Calculations on tetragonal SnGaMn (I4mm, #107) (keeping the MnAlSn lattice) with PBEsol yield a lowest zone-center optical phonon frequency (negative if imaginary) of 149.6 cm-1.

With HSE06, we obtain for cubic Pt6La4O19 (I23, #197) a calculated bandgap of 0.00 eV.

Calculations on monoclinic CaN2H6Br2 (C2/m, #12) with HSE06 yield a calculated smallest direct gap of 5.73 eV and a calculated band gap including spin-orbit coupling of 5.67 eV.

Calculations on triclinic C16H20N8O8Zn (P-1, #2) with r2SCAN+rVV10 shifted to the HSE06 gap yield a photon energy at which the direct absorption coefficient reaches 1 μm⁻¹ of 4.04 eV, a calculated energy difference ΔE (absorption onset minus band gap) of 0.14 eV, a photon energy at which the direct absorption coefficient reaches 10 μm⁻¹ of 4.12 eV, a direct absorption coefficient at 589 nm of 0.00 per μm and an ideal solar cell efficiency η (thickness L = 0.5 μm, direct absorption) of 0.0 %.

Calculations on monoclinic EuAsO2Br (P2_1/m, #11) with r²SCAN yield an electron effective mass along the b axis of 0.40 m_0, an effective electron mass at 3° to the [10−1] direction of 1.6 m_0 and an effective electron mass at 4° to the [101] direction of 14 m_0.

With r²SCAN, we obtain for monoclinic ZrScS3 (P2_1/m, #11) a reflectivity at 450 nm of 29 %, a reflectivity at 550 nm of 21 %, a reflectivity at 633 nm of 16 % and a reflectivity at 650 nm of 15 %.

Calculations on orthorhombic PbFr2O3 (Cmcm, #63) with r²SCAN yield a ΔEf of -1.29 eV/atom.

Calculations on rutile NbO2 (P42/mnm) with LDA (VWN) yield a DOS near EF (about ±0.2 eV) of 0.497 states/eV per atom.

Calculations on orthorhombic InLiF4 (Pbcn, #60) with r²SCAN yield a 5s-projected electron count per In site in the occupied bands of 0.4, an occupied In 5s band center relative to the valence band maximum of -4.17 eV, a 5p-projected electron count per In site in the occupied bands of 0.5, an occupied In 5p band center relative to the valence band maximum of -2.53 eV, a 2p-projected electron count per F site in the occupied bands of 5.7 and an occupied F 2p band center relative to the valence band maximum of -1.42 eV.

With r²SCAN, we obtain for a (011)-oriented surface of orthorhombic W2Ti3C4N (Pmma, #51) (remark: on (011), with the saddle 0.90 eV below the gas) a dissociative adsorption barrier of gas-phase N2 (r2SCAN) of 0.00 eV.

Calculations on Ac2BiScS6 (P21/c) with r2SCAN+rVV10 yield a ⟨V_Bader⟩(Bi) of 20.5 Å³, a ⟨V_Bader⟩(Sc) of 10.1 Å³, a ⟨V_Bader⟩(Ac) of 24.4 Å³ and a ⟨V_Bader⟩(S) of 29.2 Å³.

Calculations on Sn incorporated on the Bi sublattice (Sn_Bi) in cubic Bi4Au3La3 (I-43d, #220) (in the growth environment that most promotes this defect) with r2SCAN+rVV10 with HSE06 band edges yield a formation energy at the VBM for charge state 0 of 0.30 eV and a formation energy at the VBM for charge state -1 of 0.40 eV.

In the lab, ZnGeN2 (Pna21) shows a band gap of 3.4 eV (vapor-liquid-solid grown, photoluminescence). With DD-r2SCANH with spin-orbit coupling, we obtain for orthorhombic ZnGeN2 (Pna2_1, #33) a calculated bandgap of 3.68 eV.

With PBEsol, we obtain for hexagonal IrNi5 (P-62m, #189) an electronic mean free path λ at T = 300 K weighted by contribution to the current of 11 nm and a current spin polarization (majority spin positive) of 63 %.

With PET-OMAD-S (machine-learned potential), we obtain for In3Al2P4Sb (R3m) (+4.5% biaxial strain in the (0001) plane, other dimensions held) a lowest zone-center optical phonon frequency (negative if imaginary) of 35.16 cm-1.

Calculations on C14 Fe2Ta with r²SCAN yield an average volume per atom of 13.5 Å³/atom.

Calculations on the β-Al0.5In0.25Ga1.25O3/β-Ga2O3 heterojunction (substrate: β-Ga2O3(010)) with a dielectric-dependent hybrid+SOC yield a conduction band discontinuity ΔEc (positive if higher in β-Ga2O3) of -0.230 eV, a calculated Eg(β-Al0.5In0.25Ga1.25O3) of 5.172 eV and a calculated Eg(β-Ga2O3) of 5.041 eV.

Calculations on MgFeSn2O6 (P1) (at 600 K) with r2SCAN+U yield an a-axis phonon thermal conductivity κph of 4.6 W/m-K, a lattice thermal conductivity along [010] of 4.5 W/m-K and a κ_lat (c axis) of 4.0 W/m-K.

With r2SCAN+SOC, we obtain for positive charge carriers (holes) in wurtzite-stannite ZnAg2SiS4 a maximum power factor divided by relaxation time at 300 K of 9.1 ×10¹⁰ W/(m K² s), a maximum power factor divided by relaxation time at 600 K of 22 ×10¹⁰ W/(m K² s) and a maximum power factor divided by relaxation time at 900 K of 30 ×10¹⁰ W/(m K² s).

Calculations on Cs2Cd3Br8 (C2/m) with r2SCAN+rVV10 yield an average volume per atom of 36.9 Å³/atom.

With HSE06+SOC, we obtain for conduction electrons in tetragonal Ga3CuP2Se2 (P-4m2, #115) a (S²σ/τ)_max at T = 300 K subject to abs(S) ≥ 100 μV/K of 4.9 ×10¹⁰ W/(m K² s) and a (S²σ/τ)_max at T = 600 K subject to abs(S) ≥ 100 μV/K of 23 ×10¹⁰ W/(m K² s).

Calculations on the R-3 Mo3Te4(10-11)/Fm-3m Cu(110) interface, fit 4 with r2SCAN+rVV10 yield an ideal work of separation (W_sep) of 1.52 J/m^2, a shortest interatomic distance across the interface of 2.39 Å and a V_CPD of 0.651 eV.

With r²SCAN, we obtain for Ba2Mg2Al15 (R-3m) a 5d-projected local density of states at the Fermi level per eV per barium atom of 0.37 and a 3p-projected local density of states at the Fermi level per eV per aluminum atom of 0.27.

Calculations on Pd4P (I41/a) with r²SCAN yield an interband imaginary permittivity ε″ at 0.5 eV of 106, an interband imaginary permittivity ε″ at 0.75 eV of 58, an interband imaginary permittivity ε″ at 1 eV of 37, an interband imaginary permittivity ε″ at 1.25 eV of 29, an interband imaginary permittivity ε″ at 1.5 eV of 23 and an interband imaginary permittivity ε″ at 2 eV of 15.